First-principles data

Task: estimate the r²SCAN result for BaMgSi [Pnma] (at 600 K).
Answer: lattice thermal conductivity κL 1.2 W/(m K), monoisotopic lattice thermal conductivity 1.2 W/(m K), κL at 100 nm grain size 0.98 W/(m K), phonon thermal diffusivity Dph 0.80 mm²/s, volumetric heat capacity at constant volume 1.46 MJ/(m³ K) and mode-heat-capacity-weighted average anharmonic linewidth as a percentage of frequency 5.3

Q: What does r2SCAN+rVV10 with HSE06 band edges give for chlorine at the sulfur position (ClS) in AgScP2S6 [P-31c]?
A: The (0/1+) donor level above the valence band is 1.48 eV, the (0/1+) donor level below the conduction band is 1.48 eV, the (1-/0) acceptor level above the valence band is 1.63 eV and the (1-/0) acceptor level below the conduction band is 1.33 eV.

Q: What does r²SCAN give for Fr2ZnPb [Cmcm]?
A: The mean Fr Bader volume is 50.2 Å^3, the mean Zn Bader volume is 33.1 Å^3 and the mean Pb Bader volume is 56.0 Å^3.

Q: What does r²SCAN give for BaAlGaSe4 [Ama2]?
A: The average ε∞ is 5.005 and the isotropically averaged refractive index n(λ → ∞) is 2.237.